DFT results

Task: estimate the r2SCAN meta-GGA result for Zn3MoN4 (space group Pmn21).
Answer: heat capacity at constant volume (50 K) 25.6 J/(mol K), heat capacity at constant volume (100 K) 67.2 J/(mol K), heat capacity at constant volume (200 K) 120.0 J/(mol K), heat capacity at constant volume (298 K) 149.6 J/(mol K), heat capacity at constant volume (600 K) 183.2 J/(mol K) and heat capacity at constant volume (1000 K) 193.6 J/(mol K)

Q: What does r2SCAN meta-GGA give for BaPr2MnS5 (space group I4/mcm)?
A: The heat capacity at constant volume (50 K) is 75.6 J/(mol K), the heat capacity at constant volume (100 K) is 144.9 J/(mol K), the heat capacity at constant volume (200 K) is 194.4 J/(mol K), the heat capacity at constant volume (298 K) is 209.7 J/(mol K), the heat capacity at constant volume (600 K) is 220.5 J/(mol K) and the heat capacity at constant volume (1000 K) is 223.2 J/(mol K).